* FeCo$_2$B in Pnma: DFT-r2SCAN root-mean-square displacement of Fe along one axis at 0 K 0.040 Å, root-mean-square displacement of Co along one axis at 0 K 0.038 Å, root-mean-square displacement of B along one axis at 0 K 0.059 Å
* BaMgSi in Pnma: DFT-r2SCAN root-mean-square displacement of Ba along one axis at 0 K 0.042 Å, root-mean-square displacement of Mg along one axis at 0 K 0.063 Å, root-mean-square displacement of Si along one axis at 0 K 0.057 Å
* Zr$_4$ON$_3$ in Cmmm: DFT-r2SCAN root-mean-square displacement of Zr along one axis at 0 K 0.033 Å, root-mean-square displacement of O along one axis at 0 K 0.057 Å, root-mean-square displacement of N along one axis at 0 K 0.053 Å
* Sc$_2$Ti$_2$O$_7$ in C2/m: DFT-r2SCAN root-mean-square displacement of Sc along one axis at 0 K 0.041 Å, root-mean-square displacement of Ti along one axis at 0 K 0.038 Å, root-mean-square displacement of O along one axis at 0 K 0.060 Å
* ZnMoN$_2$ in P6$_3$mc: DFT-r2SCAN root-mean-square displacement of Zn along one axis at 0 K 0.042 Å, root-mean-square displacement of Mo along one axis at 0 K 0.027 Å, root-mean-square displacement of N along one axis at 0 K 0.048 Å
* Cu$_3$Mo$_2$O$_8$(OH)$_2$ in P$\bar{1}$: DFT-r2SCAN root-mean-square displacement of Cu along one axis at 0 K 0.044 Å, root-mean-square displacement of Mo along one axis at 0 K 0.037 Å, root-mean-square displacement of O along one axis at 0 K 0.064 Å, root-mean-square displacement of H along one axis at 0 K 0.134 Å
* Ba2GdInSe5 in Cmc21: r2SCAN+rVV10 root-mean-square displacement of Ba along one axis at 0 K 0.041 Å, root-mean-square displacement of Gd along one axis at 0 K 0.036 Å, root-mean-square displacement of In along one axis at 0 K 0.042 Å, root-mean-square displacement of Se along one axis at 0 K 0.045 Å
* alpha-Ta$_5$Si$_3$: DFT-r2SCAN root-mean-square displacement of Ta along one axis at 0 K 0.027 Å, root-mean-square displacement of Si along one axis at 0 K 0.045 Å
* half-Heusler GdNiSb: DFT-r2SCAN root-mean-square displacement of Gd along one axis at 0 K 0.032 Å, root-mean-square displacement of Ni along one axis at 0 K 0.046 Å, root-mean-square displacement of Sb along one axis at 0 K 0.034 Å
* MgGeF6 in R-3: DFT-r2SCAN root-mean-square displacement of Mg along one axis at 0 K 0.050 Å, root-mean-square displacement of Ge along one axis at 0 K 0.035 Å, root-mean-square displacement of F along one axis at 0 K 0.061 Å
* AlRhF$_6$ in R$\bar{3}$: DFT-r2SCAN root-mean-square displacement of Al along one axis at 0 K 0.043 Å, root-mean-square displacement of Rh along one axis at 0 K 0.031 Å, root-mean-square displacement of F along one axis at 0 K 0.057 Å
* Ba$_4$Cu$_3$ScO$_9$ in Pm$\bar{3}$n: DFT-r2SCAN root-mean-square displacement of Ba along one axis at 0 K 0.034 Å, root-mean-square displacement of Cu along one axis at 0 K 0.038 Å, root-mean-square displacement of Sc along one axis at 0 K 0.040 Å, root-mean-square displacement of O along one axis at 0 K 0.060 Å
* K$_2$Se$_3$ in Cmc2$_1$: r2SCAN+rVV10 root-mean-square displacement of K along one axis at 0 K 0.066 Å, root-mean-square displacement of Se along one axis at 0 K 0.051 Å
* Cs2KRhF6 in Fm-3m: DFT-r2SCAN root-mean-square displacement of Cs along one axis at 0 K 0.047 Å, root-mean-square displacement of K along one axis at 0 K 0.054 Å, root-mean-square displacement of Rh along one axis at 0 K 0.036 Å, root-mean-square displacement of F along one axis at 0 K 0.072 Å
* vacancy-ordered double perovskite Cs$_2$SnCl$_6$: r2SCAN+rVV10 root-mean-square displacement of Cs along one axis at 0 K 0.050 Å, root-mean-square displacement of Sn along one axis at 0 K 0.042 Å, root-mean-square displacement of Cl along one axis at 0 K 0.063 Å
* Zn2WO4 in C2/c: r2SCAN+U root-mean-square displacement of Zn along one axis at 0 K 0.050 Å, root-mean-square displacement of W along one axis at 0 K 0.028 Å, root-mean-square displacement of O along one axis at 0 K 0.057 Å
* SrNi$_2$(PO$_4$)$_2$ in P$\bar{1}$: r2SCAN+U root-mean-square displacement of Sr along one axis at 0 K 0.041 Å, root-mean-square displacement of Ni along one axis at 0 K 0.042 Å, root-mean-square displacement of P along one axis at 0 K 0.039 Å, root-mean-square displacement of O along one axis at 0 K 0.056 Å
* CsGdZnTe$_3$ in Cmcm: r2SCAN+rVV10 root-mean-square displacement of Cs along one axis at 0 K 0.051 Å, root-mean-square displacement of Gd along one axis at 0 K 0.039 Å, root-mean-square displacement of Zn along one axis at 0 K 0.052 Å, root-mean-square displacement of Te along one axis at 0 K 0.041 Å
* pyrochlore Tm$_2$Sn$_2$O$_7$: DFT-r2SCAN root-mean-square displacement of Tm along one axis at 0 K 0.033 Å, root-mean-square displacement of Sn along one axis at 0 K 0.028 Å, root-mean-square displacement of O along one axis at 0 K 0.054 Å
* YAB (YAl3(BO3)4) in R32: DFT-r2SCAN root-mean-square displacement of Y along one axis at 0 K 0.037 Å, root-mean-square displacement of Al along one axis at 0 K 0.042 Å, root-mean-square displacement of B along one axis at 0 K 0.049 Å, root-mean-square displacement of O along one axis at 0 K 0.052 Å
* MnSb$_2$O$_4$ in P4$_2$/mbc: r2SCAN+U root-mean-square displacement of Mn along one axis at 0 K 0.045 Å, root-mean-square displacement of Sb along one axis at 0 K 0.039 Å, root-mean-square displacement of O along one axis at 0 K 0.063 Å
* HgZnSe$_2$ in I$\bar{4}$2d: r2SCAN+rVV10 root-mean-square displacement of Hg along one axis at 0 K 0.047 Å, root-mean-square displacement of Zn along one axis at 0 K 0.050 Å, root-mean-square displacement of Se along one axis at 0 K 0.044 Å
* BaB$_2$S$_4$ in Cc: DFT-r2SCAN root-mean-square displacement of Ba along one axis at 0 K 0.045 Å, root-mean-square displacement of B along one axis at 0 K 0.060 Å, root-mean-square displacement of S along one axis at 0 K 0.056 Å
* CuAlGeTe$_4$ in I$\bar{4}$: r2SCAN+rVV10 root-mean-square displacement of Cu along one axis at 0 K 0.052 Å, root-mean-square displacement of Al along one axis at 0 K 0.055 Å, root-mean-square displacement of Ge along one axis at 0 K 0.043 Å, root-mean-square displacement of Te along one axis at 0 K 0.041 Å